| crystal | symmetry | method | remark | formation energy [eV per atom] |
|---|---|---|---|---|
| Zr4CoN4 | Cmcm | r2SCAN | - | -1.62 |
| Al3Ir | P63/mmc | PBE | doubtful: it includes the strain energy of another functional's geometry | -0.66 |
| BiSb3O6 | P1 | rev-vdW-DF2 | - | -1.35 |
| half-Heusler HfIrAs | F-43m | r2SCAN | - | -1.00 |
| NaClF2 | C2/m | r2SCAN | - | -1.74 |
| NbAlHf2N4 | I-4m2 | r²SCAN+rVV10+SOC | doubtful: it includes the strain energy of another functional's geometry | -1.54 |
| ScFeSr2O5 | Ima2 | r²SCAN+U | - | -3.01 |
| VSrN2 | P4/nmm | r2SCAN | - | -1.26 |
| HfAlC2 | P-6m2 | PBEsol | - | 0.02 |
| PdCsTe2 | Cmce | r²SCAN+rVV10 | - | -0.73 |
| ZnRu3Ba2P4 | P4/nmm | r²SCAN+rVV10 | - | -1.01 |
| lithium potassium molybdate (KLiMoO4) | P1 | r2SCAN | - | -2.24 |
| Au3La | Pmmn | r²SCAN+rVV10 | - | -0.71 |
| Cr3As | Pm-3n | r2SCAN | - | 0.07 |
| BaAu2F8 | I422 | r2SCAN | - | -2.08 |
| Al3CuCo | P3m1 | r2SCAN | - | -0.39 |